Computed values

Within DFT-HSE06, CsRbCoBr4 (P2_1/m, no. 11) is found to have a sizes of the largest moments within atomic spheres (Co) of 2.59 μB.
Na2AgRhF8 (Cmmm, no. 65) was studied in DFT-HSE06, where its sizes of the largest moments within atomic spheres (Rh) equals 0.62 μB, its sizes of the largest moments within atomic spheres (Ag) equals 0.57 μB and its sizes of the largest moments within atomic spheres (F) equals 0.11 μB.